According to MACE-MPA-0 (machine-learned potential), BiCo2Mn in Immm has a Γ-point frequency of the computational cell's topmost phonon branch of 199.5 cm⁻¹.
According to MACE-MPA-0 (machine-learned potential), P2SSe2 in Immm has a Γ-point frequency of the computational cell's topmost phonon branch of 294.4 cm⁻¹.
According to HSE06+D3, B4Se4ClF3 in Amm2 has a Γ-point frequency of the computational cell's topmost phonon branch of 1366 cm⁻¹ and a ΔH_mix relative to BSeF (Amm2) and BSeCl (Amm2) of 1.326 meV per atom.
At the r²SCAN+D3(BJ) level, hafnium germanate in I41/amd shows a Γ-point frequency of the computational cell's topmost phonon branch of 928.9 cm⁻¹.